Formula	Space group	System	Functional	Remark	Result
UCdBr₆	C2/m	-	r2SCAN+rVV10	-	formation energy per atom -1.34 eV/atom
BaCu2Ga	Pmmn	-	DFT (r2SCAN)	-	reflectance at 450 nm 44 %; reflectance at 550 nm 61 %; reflectance at 633 nm 62 %; reflectance at 650 nm 62 %
Cu₃Ba₂O₄F₂	I4/mmm	-	r2SCAN+U	-	energy above the ground-state hull 30 meV atom⁻¹; calculated density 5.87 g/cm^3
ZnPtNiMg	I4̄m2	-	DFT (r2SCAN)	-	modulus of elasticity in shear 54.3 GPa; tensile modulus 145 GPa; Poisson's ratio 0.34; calculated density 10.4 g/cm^3; bulk modulus B 147 GPa; universal anisotropic index 2.7
Ir₅Zr₄Mg	P4/mmm	-	DFT (r2SCAN)	-	Im ε_inter at ħω = 3 eV 15; Im ε_inter at ħω = 5 eV 12
Sn₃Pt₃CeLa₂	Amm2	-	DFT (r2SCAN)	-	lanthanum 5d density of states at the Fermi energy per eV per lanthanum atom 0.31; lanthanum 4f density of states at the Fermi energy per eV per lanthanum atom 0.032; cerium 5d density of states at the Fermi energy per eV per cerium atom 0.31; cerium 4f density of states at the Fermi energy per eV per cerium atom 0.20; platinum 5d density of states at the Fermi energy per eV per platinum atom 0.11; tin 5s density of states at the Fermi energy per eV per tin atom 0.032
Au₄Cu₂Pd₃	C2/m	-	DFT (r2SCAN)	-	EFG tensor eigenvalue V_zz for Cu -0.59 ×10²¹ V/m²; η of the EFG at Cu 0.98; magnitude of C_Q(Cu) 3.12 MHz; highest NQR transition frequency for Cu 1.80 MHz
1T-zirconium disulphide	-	Zr vacancy defect	r2SCAN+rVV10 with HSE06 band edges	further charges may be stable	transition level ε(0/2+) measured from the VBM 0.13 eV; transition level ε(0/2+) measured down from the CBM 1.55 eV; transition level ε(2-/0) measured from the VBM 1.12 eV; transition level ε(2-/0) measured down from the CBM 0.56 eV; transition level ε(4-/2-) measured from the VBM 1.49 eV; transition level ε(4-/2-) measured down from the CBM 0.19 eV
MgZn2Ga2	I4/mmm	-	DFT (r2SCAN)	-	magnitude of C_Q(Zn) 3.49 MHz; highest NQR transition frequency for Zn 1.05 MHz; EFG tensor eigenvalue V_zz for Ga -5.36 ×10²¹ V/m²; η of the EFG at Ga 0.00; magnitude of C_Q(Ga) 22.2 MHz; highest NQR transition frequency for Ga 11.1 MHz
Al₃Cu₂Ni₂	R3m	Pd substitutional on Ni (site 2 of 2), dopant: Pd, 25%	DFT (r2SCAN)	-	lattice parameter along the a axis 2.731 Å; c lattice constant 42.46 Å; average of the 12 shortest interatomic distances from the doping site 2.676 Å; lattice volume change on a per-atom basis 3.207 %
TaSiN₃	Cc	-	DFT (r2SCAN)	-	total magnetic moment per atom 0.00 μB per atom
Tl₄RbCl₅	Immm	-	r2SCAN+rVV10	-	avg. Bader charge (Rb) 0.85 e; avg. Bader charge (Tl) 0.73 e; avg. Bader charge (Cl) -0.75 e
Cu₂Na₂PoO₆	C2/m	-	r2SCAN+U	-	energy above the ground-state hull 10 meV atom⁻¹; calculated density 5.55 g/cm^3; formation enthalpy with spin-orbit coupling -1.106 eV/atom
Cu₄Ca₃Si₂	C2/m	-	DFT (r2SCAN)	-	avg. Bader charge (Ca) 1.38 e; avg. Bader charge (Cu) -0.66 e; avg. Bader charge (Si) -0.74 e
SnTaFe₂	Fm3̄m	-	DFT (r2SCAN)	-	CIE L* 74; CIELAB a* 5; b* 0.00; CIELAB chroma C* 5
marcasite-type OsAs₂	-	holes	HSE06+SOC	-	thermopower at 300 K for a doping level of 1e+18 cm⁻³ 613 μV K⁻¹; thermopower at 300 K for a doping level of 1e+19 cm⁻³ 415 μV K⁻¹; thermopower at 300 K for a doping level of 1e+20 cm⁻³ 227 μV K⁻¹; thermopower at 300 K for a doping level of 1e+21 cm⁻³ 80 μV K⁻¹